B2AsBi (R3m, no. 160) was studied in PET-MAD-S 1.6 (machine-learned potential), where its conventional cell volume (hexagonal axes) equals 409.8 Å³ and its number of atoms in the cell equals 24.
Within MACE-MPA-0 (machine-learned potential), Pb2RuNbO6 (I4/m, no. 87) is found to have a conventional cell volume of 266.8 Å³, a number of atoms in the cell of 20 and a volume per atom of 13.34 Å³.
Within hybrid DFT (HSE06), AgAuI2 (P42/m) is found to have a conventional cell volume of 336.8 Å³ and a number of atoms in the cell of 8.
ScZr3Zn8 (P3m1, no. 156) was studied in DFT (r2SCAN), where its conventional cell volume (Z = 1) equals 199.2 Å³.
AgTaCl6 (R-3, no. 148) was studied in HISS, where its conventional cell volume (hexagonal axes) equals 632.1 Å³, its number of atoms in the cell equals 24 and its volume per atom equals 26.34 Å³.
CuVO3 (Cm) was studied in DFT (PBEsol), where its conventional cell volume (10 atoms) equals 149.4 Å³ and its volume per atom equals 14.94 Å³.
Within DFT (r2SCAN), TaNbSn (Pnma) is found to have a conventional cell volume (Z = 4) of 227.6 Å³.
AgPtCuAl (Pmmm, no. 47) was studied in vdW-DF-cx, where its conventional cell volume (4 atoms) equals 57.86 Å³.
Within PET-OMat-S (machine-learned potential), VAu2 (Cmcm, no. 63) (remark: doubtful) is found to have a conventional cell volume (12 atoms) of 201.0 Å³.
MgTiO3 (C2/m) was studied in DFT (PBEsol), where its conventional cell volume (20 atoms) equals 208.2 Å³.
Ac3SnC (Pm-3m) was studied in r2SCAN+rVV10, where its conventional cell volume equals 159.8 Å³, its number of atoms in the cell equals 5 and its volume per atom equals 31.97 Å³.
KIn2UCl8 (P2/m, no. 10) was studied in r2SCAN+rVV10, where its conventional cell volume equals 384.5 Å³ and its number of atoms in the cell equals 12.
Within MACE-MPA-0 (machine-learned potential), Cu3Ge (P63/mmc, no. 194) is found to have a conventional cell volume (Z = 2) of 103.1 Å³.
Within DFT (r2SCAN), Lu2MoO5 (I4/m) is found to have a conventional cell volume (Z = 4) of 403.8 Å³.
In3AlSb4 (R3m) was studied in DFT (PBEsol), where its conventional cell volume (hexagonal axes) equals 798.5 Å³, its number of atoms in the cell equals 24 and its volume per atom equals 33.27 Å³.
ZrOs (Pm-3m, no. 221) was studied in DFT (PBEsol), where its conventional cell volume (2 atoms) equals 34.24 Å³.
Cs3AuGe4 (Pmmn, no. 59) was studied in r2SCAN+D3(BJ)-ATM, where its conventional cell volume (16 atoms) equals 575.5 Å³.
alpha-Sc was studied in DFT-LDA, where its conventional cell volume (2 atoms) equals 44.98 Å³ and its volume per atom equals 22.49 Å³.
Within hybrid DFT (HSE06), Mo3W2Ru (P4/mmm, no. 123) is found to have a conventional cell volume (Z = 1) of 91.71 Å³.
Within OFR2, BaPbO2 (P4/mmm, no. 123) is found to have a conventional cell volume (Z = 1) of 75.87 Å³.
Within DFT (r2SCAN), RhPdAg4 (Pmmm, no. 47) is found to have a conventional cell volume of 97.35 Å³ and a number of atoms in the cell of 6.
AuZr5N3 (P4/mmm, no. 123) was studied in DFT (r2SCAN), where its conventional cell volume equals 135.6 Å³, its number of formula units Z equals 1 and its volume per atom equals 15.07 Å³.
Hf2ZrMoN4 (Pmmm, no. 47) was studied in hybrid DFT (HSE06), where its conventional cell volume equals 90.10 Å³ and its number of atoms in the cell equals 8.
Within DFT (r2SCAN), Sc2ZrFe9 (R-3m, no. 166) is found to have a conventional cell volume (hexagonal axes) of 510.8 Å³, a number of atoms in the cell of 36 and a volume per atom of 14.19 Å³.